Calculated properties

tetragonal HgTl2S2 (I4/mmm) was studied in r2SCAN+rVV10, where its magnetic moment per formula unit equals 0.00 μB.
Within r2SCAN, rhombohedral SnTi3Y4O14 (R-3m) is found to have a magnetic moment per formula unit of 0.00 μB.
beta-CrPO4 was studied in HSEsol (remark: not the ground state), where its magnetic moment per formula unit equals 3.0 μB.
orthorhombic ZnFe3Na4As4 (Pmm2) was studied in PBE (remark: another spin order may be lower), where its magnetic moment per formula unit equals 7.97 μB.
Within r2SCAN, CeRhGe3 (I4mm) (remark: the magnetic order is undecided) is found to have a magnetic moment per formula unit of 0.00 μB.
Within r2SCAN, triclinic Ti3Li2O6 (P-1) is found to have a magnetic moment per formula unit of 0.00 μB.
Within r2SCAN+rVV10, RaYbAgSe3 (Cmcm) is found to have a magnetic moment per formula unit of 0.00 μB.
Within r2SCAN, cubic RhFe2Ta (F-43m) is found to have a magnetic moment per formula unit of 5.55 μB.
Within r2SCAN+rVV10, trigonal NbTiRb2Se4 (P3m1) (remark: the magnetic order is undecided) is found to have a magnetic moment per formula unit of 1.00 μB.
Within r2SCAN, Li4AgF5 (C2/m) is found to have a magnetic moment per formula unit of 0.00 μB.
tetragonal CdLi2Se2 (P42/nmc) was studied in r2SCAN+rVV10, where its magnetic moment per formula unit equals 0.00 μB.
Within r2SCAN+rVV10, orthorhombic Bi2Cd (Pnnm) is found to have a magnetic moment per formula unit of 0.00 μB.
Within r2SCAN, cubic SnCl2 (Fm-3m) is found to have a magnetic moment per formula unit of 0.00 μB.
Within r2SCAN+rVV10, cubic BiPdBa (P213) is found to have a magnetic moment per formula unit of 0.00 μB.
CaAg4Al2 (I4/mmm) was studied in r2SCAN, where its magnetic moment per formula unit equals 0.00 μB.
cubic K3BF6 (Fm-3m) was studied in r2SCAN, where its magnetic moment per formula unit equals 0.00 μB.
Within r2SCAN, tetragonal In9GdCa2 (I4/mmm) (remark: another spin order may be lower) is found to have a magnetic moment per formula unit of 7.25 μB.
Within HSE06, tetragonal AlCsTe2 (I4/mcm) is found to have a magnetic moment per formula unit of 0.00 μB.
CsCaBi (P4/nmm) was studied in r2SCAN+rVV10, where its magnetic moment per formula unit equals 0.00 μB.
orthorhombic NiMnAs (Pmm2) was studied in PBE (remark: another spin order may be lower), where its magnetic moment per formula unit equals 2.16 μB.
Within r2SCAN+rVV10, PbHo5Te4 (I4/m) (remark: 4f moments left out) is found to have a magnetic moment per formula unit of 0.00 μB.
cubic TaFeCaPbO6 (F-43m) was studied in PBE (remark: another spin order may be lower), where its magnetic moment per formula unit equals 4.99 μB.
Within rVV10, chalcopyrite FeAgSe2 (remark: in its own antiferromagnetic order) is found to have a magnetic moment per formula unit of 0.00 μB.
monoclinic MnBr2 (C2/m) was studied in r2SCAN+U, where its magnetic moment per formula unit equals 1.67 μB.
rhombohedral RhCaF6 (R-3) was studied in LDA, where its magnetic moment per formula unit equals 1.00 μB.
CaMg2AsP (P3m1) was studied in r2SCAN+rVV10, where its magnetic moment per formula unit equals 0.00 μB.
monoclinic SnCuO2 (C2/m) was studied in HISS, where its magnetic moment per formula unit equals 0.00 μB.
Within r2SCAN+D4, monoclinic Bi2Ge3Te6 (C2/m) is found to have a magnetic moment per formula unit of 0.00 μB.
monoclinic K2LaAgB2O6 (P21/c) was studied in r2SCAN, where its magnetic moment per formula unit equals 0.00 μB.
Within r2SCAN, tetragonal PbSr4O5 (I4/m) is found to have a magnetic moment per formula unit of 0.00 μB.
Within r2SCAN, orthorhombic BeOsRuO (Pmc21) is found to have a magnetic moment per formula unit of 0.00 μB.
Within r2SCAN, rhombohedral VNiO3 (R-3) (remark: other calculations of this phase find no net moment) is found to have a magnetic moment per formula unit of 3.0 μB.